First-principles data

compound	space group	case	method	remark	result
tetragonal GaSb₃Ta₂	P4̄m2	-	DFT-r2SCAN	-	states at Fermi level with spin-orbit coupling 0.30 per eV per atom
InAlP (43.75% In)/AlAsP (37.5% P) interface on GaAs(001)	-	-	HSE06 with spin–orbit coupling	-	hole barrier from the first layer into the second -0.129 eV; calculated first layer's gap 2.177 eV; calculated second layer's gap 1.935 eV
tetragonal Ba₂SeTe	P4/mmm	-	r2SCAN+rVV10	-	hole mass (in the ab plane) 0.63 m_e; hole mass (along c) 0.87 m_e
tetragonal Br₅HfIRb₂	I4mm	-	r2SCAN+rVV10	-	volume 34.6 Å³/atom
tetragonal AlMn₃Ta₂	P4/mmm	ε_biax = -1.2% in the (110) plane	LDA+SOC	-	density of states within about 0.2 eV of the Fermi level 1.053 states/eV per atom; largest spin moment on one atom 0.677 μB; largest orbital moment on one atom, in size 0.041 μB
monoclinic AtCa₂NaO₆	P2₁/c	-	r2SCAN shifted to the HSE06 gap	-	onset of direct absorption at 1 per μm 3.52 eV; calculated onset above band gap 0.39 eV; onset of direct absorption at 10 per μm 3.72 eV; direct absorption at 589 nm 0.00 per μm; efficiency of an ideal solar cell 0.5 μm thick by direct absorption 1.3 %
monoclinic F₄MoNa₂O₂	P2₁/c	-	DFT-r2SCAN	-	calculated least direct gap 4.01 eV
tetragonal Fe₅Hf₄Zr	P4/mmm	-	MACE-MPA-0 (machine-learned potential)	-	lowest optical phonon at the zone centre (negative if imaginary) 45.06 cm⁻¹
CuNiAsS2	Cmc21	-	DFT-r2SCAN	-	nearest neighbours (Cu–S) 2.22 Å; nearest neighbours (Ni–S) 2.26 Å; nearest neighbours (As–S) 2.28 Å
tetragonal AuCd₄	I4/m	(121) surface	r2SCAN+rVV10	-	work function 4.29 eV
orthorhombic C₄H₄CdN₁₀	Pbcn	-	r2SCAN+rVV10	-	field gradient Vzz (Cd) 10.9 ×10²¹ V/m²; field gradient's asymmetry (Cd) 0.07
orthorhombic CsNO₂	Imm2	-	DFT-PBEsol	-	lowest optical phonon at the zone centre (negative if imaginary) 41.64 cm⁻¹; mean electronic relative permittivity 2.176; long-wavelength refractive index (mean over directions) 1.475
rhombohedral Au₄Ga₂Zr	R3̄m	-	DFT-r2SCAN	-	shear modulus 26.9 GPa; Young's modulus 75.2 GPa; Poisson ratio 0.40; density 13.1 g/cm³; hydrostatic bulk modulus 116 GPa; universal anisotropy index 0.31
Nb2SnB	P63/mmc	(0001) surface, sites: 1	RPA, on RPBE's structures	-	adsorption energy of H in the RPA -1.24 eV
CaSiF6	Fm-3m	-	vdW-DF-cx	without LO-TO splitting	highest zone-center phonon 708 cm-1
zinc-blende AlAs	-	migration of the Si_Al–V_Al pair, q=-2	RPA+ on r2SCAN's orbitals	r2SCAN's gap at that k-point is only 0.24 eV in one structure, and the RPA is unsure at small gaps; this method missed its lab check	migration barrier (in all three dimensions) 2.41 eV